First-principles data

Calculations on rhombohedral Mn3SnN [No. 166] with PET-OMat-S (machine-learned potential) (remark: doubtful) yield a unit cell volume (hexagonal axes, 15 atoms) of 185.1 Å³.
Calculations on tetragonal Nb4ZnGe3 [No. 140] with r2SCAN meta-GGA yield a unit cell volume of 518.1 Å³ and a number of atoms in the cell of 32.
Calculations on tetragonal SbAlP2 [No. 115] with MS2 yield a volume of the unit cell of 97.88 Å³ and a number of atoms in the cell of 4.
Calculations on TiMo2TaS8 [P-6m2] with vdW-DF3-opt1 yield a conventional cell volume (12 atoms) of 219.1 Å³.
With GGA-PBEsol, we obtain for tetragonal EuLiTeF [No. 129] a cell volume V of 165.6 Å³ and a number of atoms in the cell of 8.
With PET-OMAD-S (machine-learned potential), we obtain for cuprite cuprous oxide a volume of the conventional unit cell of 75.40 Å³, a number of formula units Z of 2 and a volume per atom of 12.57 Å³.
With r2SCAN meta-GGA, we obtain for triclinic ThGe(PO4)2 [No. 2] a cell volume of 307.0 Å³ and a number of formula units Z of 2.
Calculations on Au2CdSiSeTe3 [P1] with GGA-PBEsol yield a unit cell volume (16 atoms) of 464.3 Å³.